Computed values

inverse spinel CdIn2S4 (space group Imma) by r2SCANh -> volume of the unit cell (Z = 4) 646.0 Å³
TlGaSeTe (space group P4mm) by DFT-PBEsol -> volume of the unit cell 100.6 Å³, number of formula units Z 1
SiGeO4 (space group P63mc) by rigid-ion Morse (force field) -> volume of the unit cell 226.3 Å³, number of formula units Z 2
MgS (space group P63mc) by PET-OMat-S (machine-learned potential) -> volume of the unit cell (Z = 8) 369.6 Å³
half-Heusler NbIrSn by r2SCANh -> volume of the unit cell 236.8 Å³, number of atoms in the cell 12
chalcopyrite ZnGeAs2 by r2SCAN+D3(BJ) -> volume of the unit cell 355.0 Å³, number of atoms in the cell 16
SrMgF4 (space group Cmc21) by DFT-r2SCAN -> volume of the unit cell 318.5 Å³, number of atoms in the cell 24
Y2SeH4 (space group R-3m) by DFT-r2SCAN -> volume of the unit cell (hexagonal axes, Z = 3) 263.6 Å³
In2NP (space group P3m1) by DFT-PBEsol -> volume of the unit cell 80.52 Å³, number of formula units Z 1
CaNdAlO4 (space group Cmcm) by DFT-r2SCAN -> volume of the unit cell 328.4 Å³, number of atoms in the cell 28, volume per atom 11.73 Å³
Ca2AuP (space group Fm-3m) by PET-OMat-S (machine-learned potential) -> volume of the unit cell 370.1 Å³, number of formula units Z 4
Ti2Ga3 (space group P4/m) by DFT-PBEsol -> volume of the unit cell (Z = 2) 151.9 Å³, volume per atom 15.19 Å³
Na3U2TiN6 (space group C2/m) by DFT-r2SCAN -> volume of the unit cell (Z = 2) 324.7 Å³
Ag3CuF6 (space group P-1) by r2SCAN+U -> volume of the unit cell 265.8 Å³, number of atoms in the cell 20, volume per atom 13.29 Å³
K2Mg3AgSb3 (space group P-62m) by DFT-r2SCAN -> volume of the unit cell (Z = 4) 1016 Å³, volume per atom 28.22 Å³
Sc2AlAs3 (space group Immm) by PET-OMat-S (machine-learned potential) -> volume of the unit cell 242.2 Å³, number of atoms in the cell 12